Calculated properties

- La<sub>4</sub>Cd<sub>2</sub>TlIn (#166): DFT (r2SCAN) energy above hull 0.0 meV/atom, cohesive energy 3.29 eV/atom, states at Fermi level 0.52 per eV per atom, unenhanced Sommerfeld coefficient 9.84 mJ/(mol K²), density 7.39 g/cm³, formation energy with spin-orbit coupling -0.516 eV/atom
- TiFeRhPt (I-4m2): DFT (r2SCAN) energy above hull 32 meV/atom, cohesive energy 5.78 eV/atom, states at Fermi level 0.66 per eV per atom, unenhanced Sommerfeld coefficient 6.24 mJ/(mol K²), density 11.76 g/cm³, formation energy with spin-orbit coupling -0.656 eV/atom